First-principles data

Crystal	Symmetry	Functional	C$_V$ at 298 K (harmonic, r²SCAN+U) [J/(mol K)]	experiment
triclinic Li$_4$WO$_5$	P$\bar{1}$	r2SCAN+U, harmonic, at constant volume	184	-
cubic LiNi$_3$O$_4$	Pm$\bar{3}$m	r2SCAN+U, harmonic, at constant volume	160.0	-
2H-cuprous aluminate (CuAlO2)	-	r2SCAN+U, harmonic, at constant volume	70.0	-
orthorhombic I titania (TiO2)	-	r2SCAN+U, harmonic, at constant volume	53.7	heat capacity = 53.7 J/(mol K) (brookite, 292 to 322 K)